Rh<sub>2</sub>O<sub>3</sub> (space group R-3c)
functional: r²SCAN
magnetic moment: 0.00 μB/formula unit

MnCo<sub>5</sub>Ga<sub>4</sub> (space group P4/mmm)
functional: r²SCAN
remark: doubtful: the cell isn't fully relaxed
magnetic moment per formula unit: 4.77 μB

Ba<sub>2</sub>Zn (space group I4/mmm)
functional: rev-vdW-DF2
total magnetization per formula unit: 0.00 Bohr magnetons

Sc<sub>4</sub>AsS<sub>3</sub> (space group Cmmm)
functional: r²SCAN
total magnetic moment per formula unit: 0.00 μB

Sr<sub>2</sub>Bi<sub>2</sub>O<sub>2</sub>S<sub>3</sub> (space group C2/m)
functional: HSE06
total spin moment: 0.00 μB/formula unit

MnCoNiGe (space group F-43m)
functional: PBE
net magnetic moment: 4.67 μB/formula unit

LiMgAlAs<sub>2</sub> (space group P3m1)
functional: PBE
net moment: 0.00 μB/formula unit

Li2Pd2Al (space group I4/mmm)
functional: PBEsol
net magnetic moment: 0.00 μB/formula unit

CuAl<sub>5</sub> (space group P4/mmm)
functional: LDA
net moment: 0.00 μB/formula unit

BaLa<sub>2</sub>Se<sub>4</sub> (space group I-42d)
functional: r²SCAN
magnetic moment per formula unit: 0.00 μB

LiMo3Se3 (space group P-3)
functional: r²SCAN
magnetic moment per formula unit: 0.00 μB

EuBN (space group Cmcm)
functional: r²SCAN
magnetic moment: 0.00 μB per formula unit

FeCoPtNi (space group Pmmm)
functional: PBE
net magnetic moment: 5.58 μB/formula unit

Sr6AlFeO2 (space group Fm-3m)
functional: LDA
net magnetic moment: 0.00 μB/formula unit

MoFe<sub>3</sub>Co (space group P1)
functional: r²SCAN+rVV10
remark: doubtful; another spin order may be lower
magnetic moment: 8.95 μB/formula unit

PdNb<sub>2</sub>S<sub>5</sub> (space group Cmcm)
functional: r²SCAN+rVV10
net moment: 0.00 μB/formula unit

PbTa<sub>2</sub>O<sub>6</sub> (space group C2/c)
functional: r²SCAN
magnetic moment: 0.00 μB/formula unit

RbIn(OH)4 (space group C2)
functional: r²SCAN
magnetic moment per formula unit: 0.00 μB

K<sub>2</sub>WO<sub>3</sub>S (space group C2/m)
functional: HSE06
total spin moment per formula unit: 0.00 μB

BaMgVF<sub>6</sub> (space group C2/c)
functional: r²SCAN+U
magnetic moment: 0.00 μB per formula unit

Ra<sub>2</sub>TeF<sub>2</sub> (space group P4/mmm)
functional: r²SCANh
net magnetic moment: 0.00 μB per formula unit

CrSeI (space group Pmmn)
functional: LDA
magnetic moment per formula unit: 3.0 μB

TaCo (space group Pm-3m)
functional: r²SCAN
total magnetic moment: 1.85 μB/formula unit

ZnNiCr<sub>4</sub>Se<sub>8</sub> (space group F-43m)
functional: r²SCAN
net moment per formula unit: 10.00 μB

Ca<sub>2</sub>LaGeN (space group P4/mbm)
functional: r²SCAN
total magnetic moment: 0.00 μB/formula unit

CaGe (space group Pnma)
functional: r²SCAN
total magnetization per formula unit: 0.00 Bohr magnetons

Fe<sub>6</sub>GaGe (space group Fm-3m)
functional: r²SCAN
net magnetic moment: 15.0 μB/formula unit

Zn<sub>4</sub>Mn<sub>5</sub>Te<sub>3</sub>O<sub>18</sub> (space group C2/c)
functional: r²SCAN+U
magnetic moment: 0.00 μB per formula unit

NaLiMg<sub>3</sub>Zn<sub>3</sub>Be<sub>4</sub>Sc<sub>2</sub>Se<sub>14</sub> (space group Pm)
functional: HSEsol
net magnetic moment: 0.00 μB per formula unit

Sc2Ru3Co (space group R-3m)
functional: PBEsol
magnetic moment: 0.48 μB/formula unit

Y3Au2Ga9 (space group Immm)
functional: r²SCAN
magnetic moment: 0.00 μB/formula unit

CaCoF<sub>5</sub> (space group Immm)
functional: SCAN+rVV10
magnetic moment: 0.00 μB per formula unit